Simulation summary

[r2SCAN] CaAuIn in P-62m, #189: shear modulus = 23.0 GPa, Young's modulus = 61.6 GPa, Poisson ratio = 0.34, density = 8.20 g/cm³, hydrostatic bulk modulus = 62.2 GPa, universal anisotropy index = 1.8
[r2SCAN] CaAu4Sn12 in Im-3, #204: shear modulus = 19 GPa, Young's modulus = 53 GPa
[r2SCAN+rVV10] Bi2RuTe4 in R-3m: shear modulus = 22 GPa, Young's modulus = 55 GPa
[r2SCAN+U] CaCo2O4 in Pnma, #62: shear modulus = 134 GPa, Young's modulus = 332 GPa, Poisson ratio = 0.24, density = 5.64 g/cm³, hydrostatic bulk modulus = 215 GPa, universal anisotropy index = 0.12
[r2SCAN+rVV10] BaCaAlF7 in P2/c: shear modulus = 32 GPa, Young's modulus = 83 GPa
[r2SCAN+rVV10] Ca2Al2Se5 in P-3m1: shear modulus = 19.9 GPa, Young's modulus = 50.6 GPa, Poisson ratio = 0.27, density = 3.79 g/cm³, hydrostatic bulk modulus = 35.7 GPa, universal anisotropy index = 0.60
[r2SCAN] Nb2Ru3Al in P4/mmm: shear modulus = 92.3 GPa, Young's modulus = 246 GPa, Poisson ratio = 0.33, density = 9.54 g/cm³, hydrostatic bulk modulus = 241 GPa, universal anisotropy index = 0.12
[r2SCAN] Nb6Mo5Al in Immm: shear modulus = 78.5 GPa, Young's modulus = 209 GPa, Poisson ratio = 0.33, density = 8.80 g/cm³, hydrostatic bulk modulus = 210 GPa, universal anisotropy index = 0.15
[r2SCAN] InP4N7 in Pmn21, #31: shear modulus = 96.9 GPa, Young's modulus = 228 GPa, Poisson ratio = 0.18, density = 3.93 g/cm³, hydrostatic bulk modulus = 118 GPa, universal anisotropy index = 0.07
[r2SCAN] V2Pd6Cu in Fmmm: shear modulus = 66.5 GPa, Young's modulus = 177 GPa, Poisson ratio = 0.33, density = 10.4 g/cm³, hydrostatic bulk modulus = 177 GPa, universal anisotropy index = 0.82
[r2SCAN+rVV10] PtTeBr2 in P-1: shear modulus = 14 GPa, Young's modulus = 36 GPa
[r2SCAN] SrAg6Al6 in Immm: shear modulus = 38.2 GPa, Young's modulus = 99.6 GPa, Poisson ratio = 0.31, density = 6.37 g/cm³, hydrostatic bulk modulus = 85.3 GPa, universal anisotropy index = 0.28
[r2SCAN] UFe8Al4 in I4/mmm, #139: shear modulus = 63.3 GPa, Young's modulus = 162 GPa, Poisson ratio = 0.28, density = 7.29 g/cm³, hydrostatic bulk modulus = 124 GPa, universal anisotropy index = 0.80
[r2SCAN] BaBiGaO4 in P21/m, #11: shear modulus = 17.8 GPa, Young's modulus = 46.9 GPa, Poisson ratio = 0.31, density = 6.30 g/cm³, hydrostatic bulk modulus = 38.2 GPa, universal anisotropy index = 1.3
[r2SCAN] ZrRu3C in Pm-3m: shear modulus = 167 GPa, Young's modulus = 417 GPa, Poisson ratio = 0.25, density = 9.99 g/cm³, hydrostatic bulk modulus = 277 GPa, universal anisotropy index = 0.10
[r2SCAN+rVV10] HgC4N3H5Cl2 in P21/m, #11: shear modulus = 6.5 GPa, Young's modulus = 17.3 GPa, Poisson ratio = 0.33, density = 3.37 g/cm³, hydrostatic bulk modulus = 16.8 GPa, universal anisotropy index = 2.9
[r2SCAN] GaAsO4 in I-4: shear modulus = 16 GPa, Young's modulus = 39 GPa
[r2SCAN+rVV10] Li2Ti2Sb2O in I4/mmm, #139: shear modulus = 35 GPa, Young's modulus = 88 GPa
[r2SCAN] FeCo5Ni2 in I4/mmm: shear modulus = 69.8 GPa, Young's modulus = 188 GPa, Poisson ratio = 0.35, density = 8.96 g/cm³, hydrostatic bulk modulus = 205 GPa, universal anisotropy index = 4.2
[r2SCAN+rVV10] Ba3Au2As4 in C2/m, #12: shear modulus = 27.5 GPa, Young's modulus = 70.2 GPa, Poisson ratio = 0.28, density = 7.35 g/cm³, hydrostatic bulk modulus = 50.6 GPa, universal anisotropy index = 0.53
[r2SCAN+rVV10] In2TeS5 in P1: shear modulus = 10.3 GPa, Young's modulus = 26.8 GPa, Poisson ratio = 0.30, density = 3.89 g/cm³, hydrostatic bulk modulus = 18.7 GPa, universal anisotropy index = 2.7
[r2SCAN+rVV10] Mg3AlSb2P in C2221, #20: shear modulus = 29 GPa, Young's modulus = 73 GPa
[r2SCAN] Nb2Co3B2 in C2/m: shear modulus = 154 GPa, Young's modulus = 381 GPa, Poisson ratio = 0.24, density = 8.37 g/cm³, hydrostatic bulk modulus = 246 GPa, universal anisotropy index = 0.43
[r2SCAN+U] Sr4NiTaO8 in Cmmm: shear modulus = 55.0 GPa, Young's modulus = 144 GPa, Poisson ratio = 0.31, density = 6.18 g/cm³, hydrostatic bulk modulus = 128 GPa, universal anisotropy index = 1.3
[r2SCAN] alpha-eucryptite (LiAlSiO4) in R3: shear modulus = 50.7 GPa, Young's modulus = 130 GPa, Poisson ratio = 0.28, density = 2.67 g/cm³, hydrostatic bulk modulus = 98.6 GPa, universal anisotropy index = 0.31; vs lab value: LiAlSiO4 (α-eucryptite): density 2.67 g/cm³
[r2SCAN] triclinic La2W2O9: shear modulus = 42.6 GPa, Young's modulus = 112 GPa, Poisson ratio = 0.32, density = 7.47 g/cm³, hydrostatic bulk modulus = 95.0 GPa, universal anisotropy index = 0.97
[r2SCAN] LiAlH4 in Pban: shear modulus = 13 GPa, Young's modulus = 32 GPa
[r2SCAN] Fe2Ni3 in C2/m, #12: shear modulus = 74 GPa, Young's modulus = 198 GPa
[r2SCAN] Sr3IrZn3 in C2/m, #12: shear modulus = 16.3 GPa, Young's modulus = 42.5 GPa, Poisson ratio = 0.30, density = 5.72 g/cm³, hydrostatic bulk modulus = 34.8 GPa, universal anisotropy index = 0.48
[r2SCAN] Sr8Bi3SbO18 in P-1, #2: shear modulus = 52 GPa, Young's modulus = 135 GPa
[r2SCAN] LaZr2Zn in P4mm, #99: shear modulus = 28.0 GPa, Young's modulus = 73.0 GPa, Poisson ratio = 0.30, density = 6.60 g/cm³, hydrostatic bulk modulus = 61.2 GPa, universal anisotropy index = 1.4
[PBEsol] Zr2Zn3Al in R-3m: shear modulus = 72 GPa, Young's modulus = 180 GPa